Simulation summary

TiSi<sub>2</sub>(111) (Fddd)/Ti<sub>2</sub>N(111) (P4<sub>2</sub>/mnm) junction
functional: r²SCAN+rVV10
ideal work of separation: 3.33 J m⁻²
shortest nearest-neighbor distance across the interface: 1.91 Å
CPD: 0.19 eV

Pm-3m HoMg(110) on P213 CoSi(110)
functional: r²SCAN+rVV10
ideal work of separation: 3.09 J m⁻²
shortest nearest-neighbor distance across the interface: 2.61 Å
CPD: -1.33 eV

Te<sub>2</sub>SO<sub>7</sub>(010) (Pmn2<sub>1</sub>)/YNiSb(100) (F-43m) junction
functional: r²SCAN+rVV10
ideal work of separation: 0.53 J m⁻²
shortest nearest-neighbor distance across the interface: 2.30 Å
interfacial dipole: 1.07 eV

NaI(100) (Fm-3m)/InGaSb<sub>2</sub>(001) (P-4m2) [zincblende (100)] junction
functional: r²SCAN+rVV10
ideal work of separation: 0.415 J m⁻²
shortest nearest-neighbor distance across the interface: 3.27 Å
interfacial dipole: -0.784 eV

NdS(100) (Fm-3m)/LuMg(100) (Pm-3m) junction
functional: r²SCAN+rVV10
ideal work of separation: 1.49 J m⁻²
shortest nearest-neighbor distance across the interface: 2.64 Å
CPD: -0.83 eV

I4/mmm Li2CN2(101) on P-31m CaSb2O6(10-11)
functional: r²SCAN+rVV10
ideal work of separation: 1.17 J m⁻²
shortest nearest-neighbor distance across the interface: 1.99 Å
interfacial dipole: -1.47 eV

KMgF<sub>3</sub>(100) (Pm-3m)/CsF(100) (Fm-3m) junction
functional: r²SCAN+rVV10
ideal work of separation: 0.445 J m⁻²
shortest nearest-neighbor distance across the interface: 1.99 Å
interfacial dipole: 1.87 eV

InSb(110) (F-43m)/SiGe(110) (F-43m) junction, lattice match 2
functional: r²SCAN+rVV10
ideal work of separation: 1.46 J m⁻²
shortest nearest-neighbor distance across the interface: 2.56 Å
interfacial dipole: -0.611 eV

RuO<sub>2</sub>(101) (P4<sub>2</sub>/mnm)/CuBS<sub>2</sub>(110) (I-42d) junction
functional: r²SCAN+rVV10
remark: this method failed a lab check: work of separation
ideal work of separation: 1.56 J m⁻²

BN(110) (F-43m)/InGaAs<sub>2</sub>(100) (P-4m2) [zincblende (110)] junction
functional: r²SCAN+rVV10
ideal work of separation: 0.262 J m⁻²
shortest nearest-neighbor distance across the interface: 3.08 Å
interfacial dipole: -0.0210 eV

TiC(100) (Fm-3m)/Ta<sub>2</sub>GaC(0001) (P6<sub>3</sub>/mmc) junction, lattice match 2
functional: r²SCAN+rVV10
ideal work of separation: 4.12 J m⁻²
shortest nearest-neighbor distance across the interface: 2.22 Å
CPD: -0.490 eV

Pm-3m PdCu3(111) on R-3m B6O(10-11)
functional: r²SCAN+rVV10
remark: this method failed a lab check: work of separation
ideal work of separation: 3.09 J m⁻²

MoS<sub>2</sub>(0001) (R3m)/AlPO<sub>4</sub>(0001) (P3<sub>1</sub>21) junction
functional: r²SCAN+rVV10
ideal work of separation: 0.305 J m⁻²
shortest nearest-neighbor distance across the interface: 2.70 Å
interfacial dipole: -0.741 eV

Im-3m Ra(100) on F-43m AlAs(110)
functional: r²SCAN+rVV10
remark: this method failed a lab check: work of separation
ideal work of separation: 1.01 J m⁻²

PbCl<sub>2</sub>(001) (Pnma)/La<sub>2</sub>SiO<sub>5</sub>(100) (P2<sub>1</sub>/c) junction
functional: r²SCAN+rVV10
ideal work of separation: 0.89 J m⁻²
shortest nearest-neighbor distance across the interface: 2.32 Å
interfacial dipole: 1.40 eV

Cu(111) (Fm-3m)/HfSiO<sub>4</sub>(100) (I4<sub>1</sub>/amd) junction
functional: r²SCAN+rVV10
remark: this method failed a lab check: work of separation
ideal work of separation: 0.893 J m⁻²

I41md TaAs(103) on Fm-3m CaS(100), fit 2
functional: r²SCAN+rVV10
remark: this method failed a lab check: work of separation
ideal work of separation: 0.487 J m⁻²

Ni<sub>2</sub>Si(101) (Pnma)/Mo<sub>2</sub>C(010) (Pbcn) junction
functional: r²SCAN+rVV10
ideal work of separation: 4.44 J m⁻²
shortest nearest-neighbor distance across the interface: 1.89 Å
CPD: 0.57 eV

CuBr(110) (F-43m)/BAsO<sub>4</sub>(100) (I-4) junction
functional: r²SCAN+rVV10
ideal work of separation: 0.06 J m⁻²
shortest nearest-neighbor distance across the interface: 1.96 Å
interfacial dipole: 0.11 eV

SnO(001) (P4/nmm)/Ca<sub>2</sub>ZnN<sub>2</sub>(001) (I4/mmm) junction
functional: r²SCAN+rVV10
ideal work of separation: 0.38 J m⁻²
shortest nearest-neighbor distance across the interface: 3.54 Å
interfacial dipole: 1.57 eV

Os(0001) on AlF3(01−12) (rhombohedral trifluoride structure)
functional: r²SCAN+rVV10
remark: this method failed a lab check: a work of adhesion's change between two substrates
ideal work of separation: 0.560 J m⁻²
adhesion work (no more than twice the surface energy of the metal): 0.563 J m⁻²
Young–Dupré contact angle: 148 deg

MoSe<sub>2</sub>(0001) (P6<sub>3</sub>/mmc)/GaN(110) (F-43m) junction, lattice match 3
functional: r²SCAN+rVV10
ideal work of separation: 0.392 J m⁻²
shortest nearest-neighbor distance across the interface: 3.11 Å
interfacial dipole: -0.252 eV

HfZrO<sub>4</sub>(001) (P-1) [baddeleyite (001)]/Sr<sub>2</sub>Si(001) (Pnma) junction
functional: r²SCAN+rVV10
ideal work of separation: 1.23 J m⁻²
shortest nearest-neighbor distance across the interface: 1.86 Å
interfacial dipole: 1.35 eV

Ga(010) on W-ended WC(0001) (tungsten carbide structure)
functional: r²SCAN+rVV10
ideal work of separation: 3.21 J m⁻²
interfacial distance: 2.11 Å